Q: What does PBEsol+DMFT give for Pt2SSe5V in No. 8?
A: The electronic heat capacity coefficient is 61.659 mJ/(mol K²).